rhombohedral GdScO2 (space group R-3m) / optB86b-vdW+U / conventional cell volume (hexagonal axes) 208.4 Å³ / number of atoms in the cell 12 / volume per atom 17.36 Å³
tetragonal CuHg2GaSe4 (space group I-42m) / PET-OMAD-S (machine-learned potential) / unit cell volume (16 atoms) 398.5 Å³ / volume per atom 24.91 Å³
cubic Cs2NaGaI6 (space group Fm-3m) / r2SCAN+rVV10 / unit cell volume (40 atoms) 1624 Å³ / volume per atom 40.59 Å³
triclinic In2AlGa5O12 (space group P1) / MACE-MPA-0+D3(BJ) (machine-learned potential) / cell volume V 228.3 Å³ / number of formula units Z 1
triclinic C15H12Br2N2 (space group P-1) / r2SCAN+rVV10 / cell volume (Z = 2) 662.2 Å³
monoclinic InAl2GaBAs5 (space group Cm) / MACE-MPA-0 (machine-learned potential) / volume of the unit cell (Z = 2) 451.9 Å³
RbKInF5 (space group Pmmm) / GGA-PBEsol / unit cell volume 162.8 Å³ / number of atoms in the cell 8
famatinite Cu3SbS4 (space group I-42m) / PET-OMAD-S (machine-learned potential) / unit-cell volume 303.1 Å³ / number of formula units Z 2 / volume per atom 18.94 Å³
hexagonal B4N3Sb (space group P-6m2) / RPBE+D3 / conventional cell volume (Z = 1) 105.9 Å³
Sc2SbSe (space group Pnma) / PET-OMat-S (machine-learned potential) / conventional cell volume 377.8 Å³ / number of atoms in the cell 16
hexagonal BaGeTeO6 (space group P-6c2) / HSE / cell volume (Z = 2) 262.6 Å³
NaBiTeS (space group R3m) / vdW-DF3-opt2 / volume of the conventional unit cell (hexagonal axes) 333.4 Å³ / number of atoms in the cell 12 / volume per atom 27.78 Å³
trigonal HfSnS4 (space group P3m1) / rVV10 / unit cell volume (6 atoms) 140.3 Å³ / volume per atom 23.38 Å³
tetragonal KAg2PS4 (space group I-42m) / vdW-DF-cx / cell volume (Z = 2) 350.6 Å³
Na2BrI (space group Imma) / DFT-LDA / volume of the unit cell 883.3 Å³ / number of atoms in the cell 32
cubic Zr4W3Os9 (space group Pm-3m) / r²SCAN / volume of the conventional unit cell 258.6 Å³ / number of formula units Z 1
InBAl2Sb4 (space group Pm) / DFT-LDA / unit cell volume (8 atoms) 213.9 Å³ / volume per atom 26.74 Å³
Ta4SiC (space group P2/m) / r2SCAN+SOC / volume of the conventional unit cell 94.95 Å³ / number of atoms in the cell 6
Lu12Ni6In (space group Im-3) / GGA-PBE / volume of the conventional unit cell 847.4 Å³ / number of formula units Z 2
orthorhombic Y2Se2Te (space group Immm) / PET-OMAD-S (machine-learned potential) / conventional cell volume 307.1 Å³ / number of formula units Z 2
rhombohedral CdMg6Se3Te4 (space group R3m) / PET-OMat-S (machine-learned potential) / conventional cell volume (hexagonal axes, 42 atoms) 1320 Å³
cubic ZrMnFe4 (space group F-43m) / r²SCAN / unit cell volume 331.0 Å³ / number of formula units Z 4
hexagonal GeSiC2 (space group P6_3mc) / GGA-PBEsol / cell volume V 89.58 Å³ / number of formula units Z 2
trigonal CsCaBiCl6 (space group P312) / r2SCAN+rVV10 / conventional cell volume (Z = 1) 324.5 Å³ / volume per atom 36.06 Å³
tetragonal AgCu2Br4 (space group I-4) / r²SCAN / unit cell volume (14 atoms) 377.0 Å³
orthorhombic Mn2CoB2 (space group Cmmm) / PET-OMat-S (machine-learned potential) / unit cell volume 89.73 Å³ / number of formula units Z 2
hexagonal BeAl (space group P-6m2) / LAK / cell volume 25.22 Å³ / number of formula units Z 1
Ta4ZnPd5 (space group Cmmm) / HSE12 / unit cell volume 316.6 Å³ / number of formula units Z 2 / volume per atom 15.83 Å³
rhombohedral lanthanum scandium oxide (space group R-3) / MACE-MPA-0 (machine-learned potential) / conventional cell volume (hexagonal axes) 437.5 Å³ / number of atoms in the cell 30 / volume per atom 14.58 Å³
trigonal MgZn5O6 (space group P3m1) / PET-OMat-S+D3(BJ) (machine-learned potential) / unit-cell volume (12 atoms) 145.1 Å³
monoclinic Li2AgScBi2 (space group Cm) / GGA-PBEsol / unit cell volume (Z = 2) 253.6 Å³ / volume per atom 21.14 Å³
trigonal Cd2Mg2STe3 (space group P3m1) / GGA-PBEsol / volume of the unit cell 247.9 Å³ / number of formula units Z 1